Calculated properties

crystal	space group	method	result
rock-salt scandium bismuthide	Fm-3m, cubic	r2SCAN+rVV10	interband imaginary permittivity ε″ at 0.5 eV 7.8; interband imaginary permittivity ε″ at 0.75 eV 6.3; interband imaginary permittivity ε″ at 1 eV 14; interband imaginary permittivity ε″ at 1.25 eV 17; interband imaginary permittivity ε″ at 1.5 eV 19; interband imaginary permittivity ε″ at 2 eV 18
Sr3Pt7B2	R-3m	r2SCAN	interband imaginary permittivity ε″ at 0.5 eV 45; interband imaginary permittivity ε″ at 0.75 eV 40; interband imaginary permittivity ε″ at 1 eV 47; interband imaginary permittivity ε″ at 1.25 eV 43; interband imaginary permittivity ε″ at 1.5 eV 31; interband imaginary permittivity ε″ at 2 eV 15
IrTaB3	Cmcm, orthorhombic	r2SCAN	interband imaginary permittivity ε″ at 0.5 eV 51; interband imaginary permittivity ε″ at 0.75 eV 44; interband imaginary permittivity ε″ at 1 eV 36; interband imaginary permittivity ε″ at 1.25 eV 31; interband imaginary permittivity ε″ at 1.5 eV 29; interband imaginary permittivity ε″ at 2 eV 21
Ni3Bi4	C2/m	r2SCAN	interband imaginary permittivity ε″ at 0.5 eV 98; interband imaginary permittivity ε″ at 0.75 eV 67; interband imaginary permittivity ε″ at 1 eV 52; interband imaginary permittivity ε″ at 1.25 eV 37; interband imaginary permittivity ε″ at 1.5 eV 26; interband imaginary permittivity ε″ at 2 eV 20
Hf2Rh3In	P-3m1	r2SCAN	interband imaginary permittivity ε″ at 3 eV 14; interband imaginary permittivity ε″ at 5 eV 14
Mg2Cu3In	P63/mmc	r2SCAN	interband imaginary permittivity ε″ at 3 eV 11; interband imaginary permittivity ε″ at 5 eV 3.9
TiPd8Zn2	Immm	r2SCAN	interband imaginary permittivity ε″ at 0.5 eV 77; interband imaginary permittivity ε″ at 0.75 eV 52; interband imaginary permittivity ε″ at 1 eV 35; interband imaginary permittivity ε″ at 1.25 eV 34; interband imaginary permittivity ε″ at 1.5 eV 34; interband imaginary permittivity ε″ at 2 eV 31
PdMoNbTi	P4mm, tetragonal	r2SCAN	interband imaginary permittivity ε″ at 3 eV 17; interband imaginary permittivity ε″ at 5 eV 14
Zn3AuAg3	Cmmm, orthorhombic	r2SCAN	interband imaginary permittivity ε″ at 3 eV 4.5; interband imaginary permittivity ε″ at 5 eV 3.6
InAuNb2	I4/mmm, tetragonal	r2SCAN	interband imaginary permittivity ε″ at 3 eV 16; interband imaginary permittivity ε″ at 5 eV 9.4
GaPtCu2	F-43m, cubic	r2SCAN	interband imaginary permittivity ε″ at 0.5 eV 42; interband imaginary permittivity ε″ at 0.75 eV 24; interband imaginary permittivity ε″ at 1 eV 8.6; interband imaginary permittivity ε″ at 1.25 eV 4.7; interband imaginary permittivity ε″ at 1.5 eV 2.7; interband imaginary permittivity ε″ at 2 eV 6.1
YCuAuIn	F-43m	r2SCAN	interband imaginary permittivity ε″ at 0.5 eV 16; interband imaginary permittivity ε″ at 0.75 eV 20; interband imaginary permittivity ε″ at 1 eV 31; interband imaginary permittivity ε″ at 1.25 eV 31; interband imaginary permittivity ε″ at 1.5 eV 35; interband imaginary permittivity ε″ at 2 eV 23
Co3Ga	Immm	r2SCAN	interband imaginary permittivity ε″ at 0.5 eV 40; interband imaginary permittivity ε″ at 0.75 eV 27; interband imaginary permittivity ε″ at 1 eV 23; interband imaginary permittivity ε″ at 1.25 eV 23; interband imaginary permittivity ε″ at 1.5 eV 18; interband imaginary permittivity ε″ at 2 eV 14
NiSbO4	I41md, tetragonal	r2SCAN+U	interband imaginary permittivity ε″ at 0.5 eV 8.0; interband imaginary permittivity ε″ at 0.75 eV 8.3; interband imaginary permittivity ε″ at 1 eV 13; interband imaginary permittivity ε″ at 1.25 eV 16; interband imaginary permittivity ε″ at 1.5 eV 8.7; interband imaginary permittivity ε″ at 2 eV 3.1
Mo2W	Cmmm, orthorhombic	r2SCAN	interband imaginary permittivity ε″ at 3 eV 24; interband imaginary permittivity ε″ at 5 eV 26
PtNiMo2	Pmmn, orthorhombic	r2SCAN	interband imaginary permittivity ε″ at 3 eV 30; interband imaginary permittivity ε″ at 5 eV 11
Nb3V8Pt	R3m	r2SCAN	interband imaginary permittivity ε″ at 0.5 eV 79; interband imaginary permittivity ε″ at 0.75 eV 62; interband imaginary permittivity ε″ at 1 eV 54; interband imaginary permittivity ε″ at 1.25 eV 52; interband imaginary permittivity ε″ at 1.5 eV 40; interband imaginary permittivity ε″ at 2 eV 34
SrYIn6	P4/mmm	r2SCAN	interband imaginary permittivity ε″ at 0.5 eV 58; interband imaginary permittivity ε″ at 0.75 eV 58; interband imaginary permittivity ε″ at 1 eV 57; interband imaginary permittivity ε″ at 1.25 eV 48; interband imaginary permittivity ε″ at 1.5 eV 38; interband imaginary permittivity ε″ at 2 eV 19
Ba2InGaN	P21/m	r2SCAN+rVV10	interband imaginary permittivity ε″ at 3 eV 6.9; interband imaginary permittivity ε″ at 5 eV 6.2
In3RhMgBa	Pmma, orthorhombic	r2SCAN	interband imaginary permittivity ε″ at 0.5 eV 38; interband imaginary permittivity ε″ at 0.75 eV 34; interband imaginary permittivity ε″ at 1 eV 32; interband imaginary permittivity ε″ at 1.25 eV 29; interband imaginary permittivity ε″ at 1.5 eV 21; interband imaginary permittivity ε″ at 2 eV 18
RhCa3	Pnma, orthorhombic	r2SCAN	interband imaginary permittivity ε″ at 0.5 eV 58; interband imaginary permittivity ε″ at 0.75 eV 43; interband imaginary permittivity ε″ at 1 eV 32; interband imaginary permittivity ε″ at 1.25 eV 21; interband imaginary permittivity ε″ at 1.5 eV 14; interband imaginary permittivity ε″ at 2 eV 11
BiSnAu4La2	P-3m1, trigonal	r2SCAN	interband imaginary permittivity ε″ at 3 eV 14; interband imaginary permittivity ε″ at 5 eV 6.8
Mg2HfFeRh4	P4/mmm	r2SCAN	interband imaginary permittivity ε″ at 0.5 eV 29; interband imaginary permittivity ε″ at 0.75 eV 38; interband imaginary permittivity ε″ at 1 eV 42; interband imaginary permittivity ε″ at 1.25 eV 35; interband imaginary permittivity ε″ at 1.5 eV 28; interband imaginary permittivity ε″ at 2 eV 21
La2IrZn16	R3m	r2SCAN	interband imaginary permittivity ε″ at 3 eV 12; interband imaginary permittivity ε″ at 5 eV 7.6
Sn2AlY	P4/mmm, tetragonal	r2SCAN	interband imaginary permittivity ε″ at 0.5 eV 99; interband imaginary permittivity ε″ at 0.75 eV 72; interband imaginary permittivity ε″ at 1 eV 43; interband imaginary permittivity ε″ at 1.25 eV 32; interband imaginary permittivity ε″ at 1.5 eV 30; interband imaginary permittivity ε″ at 2 eV 21
Rh2Mg3Li	P-3m1, trigonal	r2SCAN	interband imaginary permittivity ε″ at 0.5 eV 79; interband imaginary permittivity ε″ at 0.75 eV 46; interband imaginary permittivity ε″ at 1 eV 28; interband imaginary permittivity ε″ at 1.25 eV 24; interband imaginary permittivity ε″ at 1.5 eV 22; interband imaginary permittivity ε″ at 2 eV 13
AlZn7	I4/mmm, tetragonal	r2SCAN	interband imaginary permittivity ε″ at 3 eV 14; interband imaginary permittivity ε″ at 5 eV 1.6
AuCuTi4	P4/mmm, tetragonal	r2SCAN	interband imaginary permittivity ε″ at 3 eV 12; interband imaginary permittivity ε″ at 5 eV 7.1
Hf4Se5S	C2/m, monoclinic	r2SCAN	interband imaginary permittivity ε″ at 0.5 eV 7.5; interband imaginary permittivity ε″ at 0.75 eV 1.2; interband imaginary permittivity ε″ at 1 eV 0.59; interband imaginary permittivity ε″ at 1.25 eV 2.5; interband imaginary permittivity ε″ at 1.5 eV 12; interband imaginary permittivity ε″ at 2 eV 20
ZnCuV2	Pmma, orthorhombic	r2SCAN	interband imaginary permittivity ε″ at 0.5 eV 75; interband imaginary permittivity ε″ at 0.75 eV 62; interband imaginary permittivity ε″ at 1 eV 47; interband imaginary permittivity ε″ at 1.25 eV 28; interband imaginary permittivity ε″ at 1.5 eV 22; interband imaginary permittivity ε″ at 2 eV 19
Zn5Pd6Sc	Cmmm, orthorhombic	r2SCAN	interband imaginary permittivity ε″ at 3 eV 13; interband imaginary permittivity ε″ at 5 eV 6.9
Rh3BaGe6	Cmcm, orthorhombic	r2SCAN	interband imaginary permittivity ε″ at 3 eV 15; interband imaginary permittivity ε″ at 5 eV 11